DFT results

When SrLuF5 (C2/c) is calculated with GGA-PBEsol, the unit cell volume (28 atoms) is 367.5 Å³ and the volume per atom is 13.12 Å³.
We ran r²SCAN on NaSb(BO3)2 (R-3) and found that its unit cell volume (hexagonal axes, 30 atoms) is 320.4 Å³.
When Nb4Fe3CoSb4 (P-43m, no. 215) is calculated with r²SCAN, the unit cell volume (Z = 1) is 208.3 Å³ and the volume per atom is 17.36 Å³.
When VIrGa (I4mm) is calculated with MACE-MPA-0 (machine-learned potential), the unit cell volume (Z = 2) is 84.10 Å³.
When TiCuZn (P4mm, no. 99) is calculated with GGA-PBEsol, the unit cell volume is 82.05 Å³ and the number of formula units Z is 2.
We ran MACE-MPA-0 (machine-learned potential) on IrAs (P6_3/mmc, no. 194) and found that its unit cell volume (Z = 2) is 66.68 Å³.
We ran r²SCAN on LuCo (R-3m, no. 166) and found that its unit cell volume (hexagonal axes) is 113.0 Å³ and its number of formula units Z is 3.
When Li3MoO3F3 (R3, no. 146) is calculated with r²SCAN, the unit cell volume (hexagonal axes, Z = 3) is 302.9 Å³.
When rock-salt PbTe (Fm-3m) is calculated with PET-OMAD-S (machine-learned potential), the unit cell volume (8 atoms) is 267.2 Å³ and the volume per atom is 33.40 Å³.
We ran SevenNet-0 (machine-learned potential) on stishovite (SiO2) and found that its unit cell volume (6 atoms) is 48.21 Å³ and its volume per atom is 8.034 Å³.
When Ba2UNiO6 (Fm-3m) is calculated with PET-OMat-S (machine-learned potential), the unit cell volume (Z = 4) is 600.2 Å³ and the volume per atom is 15.00 Å³.
We ran r²SCAN on Zr8Fe2Ni (C2/m, no. 12) and found that its unit cell volume (Z = 2) is 430.5 Å³.
When ordered TiIn1.5Al1.5 (Pmmm, no. 47) is calculated with GGA-PBEsol, the unit cell volume is 143.2 Å³ and the number of atoms in the cell is 8.
We ran r²SCAN+rVV10 on SbOF3 (Imma, no. 74) and found that its unit cell volume (20 atoms) is 262.8 Å³ and its volume per atom is 13.14 Å³.
We ran r²SCAN on GaNbWO6 (P2_1, no. 4) and found that its unit cell volume is 584.3 Å³ and its number of atoms in the cell is 54.
We ran r²SCAN+rVV10 on Sr2SnBiN (P4/mmm) and found that its unit cell volume is 129.4 Å³ and its number of formula units Z is 1.